Simulation summary

CuAu-I ordered In0.5Ga0.5As | PBE | unit cell volume (4 atoms) 106.3 Å³ | volume per atom 26.58 Å³
α-cristobalite-like CO2 | LDA | volume of the conventional unit cell (12 atoms) 87.19 Å³
barium indium protactinium chloride BaIn2PaCl8 in Pmmm | r²SCAN+rVV10 | unit-cell volume 360.7 Å³ | number of formula units Z 1
calcium rhodium antimonide Ca3Rh2Sb3 in Cmcm | r2SCAN | volume of the conventional unit cell 762.6 Å³ | number of atoms in the cell 32 | volume per atom 23.83 Å³
MgCdSc8Zr2 in I4/mmm | r2SCAN | conventional cell volume 569.5 Å³ | number of formula units Z 2 | volume per atom 23.73 Å³
MnGeP2 chalcopyrite | RPBE | unit-cell volume (16 atoms) 338.2 Å³
AlScPAs in P-4m2 | PBEsol | unit-cell volume (Z = 2) 192.2 Å³
Nb2LaBaO3N3 in Pmc2_1 | r²SCANh | cell volume 274.8 Å³ | number of atoms in the cell 20 | volume per atom 13.74 Å³
Rh4CuZnGa2 intermetallic in P4/mmm | PBEsol | unit-cell volume 105.5 Å³ | number of formula units Z 1
NaGeP in P63mc | r2SCAN | unit cell volume 129.5 Å³ | number of formula units Z 2
HSbSe2 in C2/m | r²SCAN+D3(BJ) | unit-cell volume (16 atoms) 374.8 Å³
yttrium vanadium oxide YVO3 in P6_3mc | r²SCAN+U | volume of the unit cell (Z = 2) 127.7 Å³
Hf6Sc2In intermetallic in Immm | r2SCAN | unit cell volume (18 atoms) 402.9 Å³ | volume per atom 22.39 Å³
Lu2CN2O2 in P6_3/mmc | SCAN | unit cell volume 182.0 Å³ | number of atoms in the cell 14
scandium zirconium aluminum carbide Sc2ZrAlC2 in P6_3/mmc | PBEsol | conventional cell volume 189.5 Å³ | number of formula units Z 2
ZrTi2Fe2Cu intermetallic in I4mm | PBEsol | cell volume 333.8 Å³ | number of atoms in the cell 24 | volume per atom 13.91 Å³
hafnium titanium niobium nitride HfTi2Nb3N6 in C2/m | PBEsol | cell volume (Z = 2) 246.9 Å³
vanadium chloride VCl3 in R-3 | PBE+D3 | volume of the conventional unit cell (hexagonal axes, Z = 6) 529.0 Å³ | volume per atom 22.04 Å³
mercury beryllium telluride HgBe7Te8 in Pm | SevenNet-0 (machine-learned potential) | volume of the conventional unit cell (Z = 1) 386.5 Å³ | volume per atom 24.16 Å³
vanadium chromium phosphide VCrP in P-62m | PBEsol | volume of the unit cell 104.5 Å³ | number of atoms in the cell 9
strontium tin oxide SrSnO3 in C2/m | r2SCAN | cell volume 301.6 Å³ | number of formula units Z 4
Ni2MnFe intermetallic in P4/mmm | LDA | cell volume 40.70 Å³ | number of atoms in the cell 4
Ir2B3 in P63/mmc | MACE-MPA-0 (machine-learned potential) (remark: doubtful: it relaxed to a cell whose proportions differ from the given one's by over 8%) | conventional cell volume 98.28 Å³ | number of formula units Z 2
ZnCl2 in Pna21 | PBEsol | cell volume V (Z = 4) 304.2 Å³
CoPd2Pt intermetallic in R3m | PET-OMat-S (machine-learned potential) | unit cell volume (hexagonal axes, Z = 3) 173.4 Å³
PtCoNiAl3 in P4mm | r2SCAN | conventional cell volume (6 atoms) 74.78 Å³
Cs2U2HfTiTe10 in P2/m | PBEsol | volume of the unit cell 518.8 Å³ | number of atoms in the cell 16
scandium tin bismuth telluride Sc4SnBiTe2 in P2/m | r2SCAN | volume of the unit cell 208.6 Å³ | number of atoms in the cell 8 | volume per atom 26.07 Å³
barium titanium fluoride BaTiF6 in R-3m | r2SCAN | unit cell volume (hexagonal axes) 343.2 Å³ | number of atoms in the cell 24
nickel sulfide Ni3S4 in Fd-3m | r2SCAN | cell volume V 836.1 Å³ | number of formula units Z 8
FeLi2Si2O6 in C2/c | PBE+U | unit cell volume 535.5 Å³ | number of atoms in the cell 44
CaSrCs2I2Br4 in I4/mmm | r2SCAN | unit-cell volume 861.9 Å³ | number of formula units Z 2